DFT results

crystal & space group & case & theory & result \\
\hline
Cs2Ce2USe6 & C2/m & - & r2SCAN+rVV10 & energy above hull 17 meV/atom; cohesive energy 4.83 eV/atom; density 5.13 g/cm³; formation energy with spin-orbit coupling -1.882 eV/atom \\
Nb2AsP & Cm & - & DFT (PBEsol) & formation energy -0.93 eV per atom \\
triclinic C$_4$N$_5$O$_3$ & P$\bar{1}$, #2 & at 4.5 GPa & vdW-DF3-opt2 & density of states within about 0.4 eV of the Fermi level 0.185 states/eV per atom \\
tetragonal spinel LiZnNbO$_4$ & - & - & DFT (r2SCAN) & electronic permittivity 4.22; ionic permittivity 12.0; refractive index 2.05; birefringence 0.045; reflectance below the gap 0.119; electronic polarisability 9.52 Å³ per formula unit \\
rhombohedral graphite (C) & R$\bar{3}$m, #166 & +2% uniaxial strain along [0001] & DFT-LDA & energy relative to the unstrained cell 0.001 meV/atom; uniaxial stress, positive in tension 0.558 GPa \\
orthorhombic Ag$_3$Au & Pmmm, #47 & - & DFT (r2SCAN) & permittivity at 633 nm (ε1) -17; permittivity at 633 nm (ε2) 2.2 \\
MgGa5 & P-62m & - & DFT (r2SCAN) & unscreened plasma energy of free electrons 10.29 eV; least unscreened plasma energy over polarisations 10.01 eV; lowest plasmon 13.50 eV; plasmonic quality −ε1/ε2 at 633 nm 3.4; sunlight absorbed by an opaque piece 7 %; daylight through a 10 nm film 10 % \\
trigonal Ba$_3$ScHf$_2$O$_9$ & P$\bar{3}$m1, #164 & - & DFT (r2SCAN) & states at Fermi level with spin-orbit coupling 0.39 per eV per atom \\